Simulation summary

Crystal; Symmetry; Functional; ΔH_f [eV/atom]
Ge2Mo2SiTi3W; Amm2; LDA; -0.53